Simulation summary

Q: What does CHGNet 0.3.0 (machine-learned potential) give for Si7C (P-43m)?
A: The conventional cell volume (8 atoms) is 137.9 Å³ and the volume per atom is 17.23 Å³.

Task: estimate the MACE-MPA-0 (machine-learned potential) result for Al2O3 (alumina) (P2_1/c).
Answer: conventional cell volume (Z = 4) 196.6 Å³ and volume per atom 9.828 Å³

Q: What does r²SCAN+U give for NiLa2Ba2Te2O12 (R-3)?
A: The conventional cell volume (hexagonal axes) is 779.8 Å³ and the number of formula units Z is 3.

Task: estimate the PET-OMat-S+D3(BJ) (machine-learned potential) result for Ge4SSe7 (C2) (remark: doubtful: it relaxed to a cell whose proportions differ from the given one's by over 8%).
Answer: conventional cell volume (24 atoms) 616.6 Å³

Q: What does r2SCAN give for Pd2CaBaAs2 (P-3m1)?
A: The conventional cell volume (6 atoms) is 142.1 Å³ and the volume per atom is 23.68 Å³.

Q: What does PBEsol give for Cd4PbTe5 (Imm2)?
A: The conventional cell volume is 730.2 Å³ and the number of atoms in the cell is 20.

Task: estimate the r2SCAN result for Al3Ga2Lu3O12 garnet.
Answer: conventional cell volume (160 atoms) 1746 Å³

Task: estimate the GFN1-xTB (tight binding) result for AlB3N4 (Imm2) (remark: doubtful: it relaxed to a cell whose proportions differ from the given one's by over 8%).
Answer: conventional cell volume (16 atoms) 184.8 Å³ and volume per atom 11.55 Å³

Task: estimate the HSE06+D3 result for rock-salt gadolinium arsenide.
Answer: conventional cell volume (Z = 4) 193.6 Å³

Task: estimate the PET-OMAD-S (machine-learned potential) result for HfSiC2 (P3m1).
Answer: conventional cell volume 52.13 Å³, number of formula units Z 1 and volume per atom 13.03 Å³

Task: estimate the MACE-MPA-0 (machine-learned potential) result for TaNbN (P4/nmm).
Answer: conventional cell volume 78.96 Å³ and number of atoms in the cell 6

Task: estimate the PBEsol result for SiN2O7 (P6_3/m).
Answer: conventional cell volume 194.7 Å³, number of atoms in the cell 20 and volume per atom 9.734 Å³

Task: estimate the HSE06 result for CoW2Ta3 (P4/mmm).
Answer: conventional cell volume 95.54 Å³ and number of formula units Z 1

Task: estimate the OFR2 result for HfV3Pt4 (I4mm).
Answer: conventional cell volume (Z = 2) 243.4 Å³

Q: What does rVV10 give for SnSSe (P2_1/m)?
A: The conventional cell volume is 152.4 Å³, the number of formula units Z is 2 and the volume per atom is 25.40 Å³.

Q: What does PBE give for HfTi3Si4 (Pm)?
A: The conventional cell volume is 124.6 Å³ and the number of atoms in the cell is 8.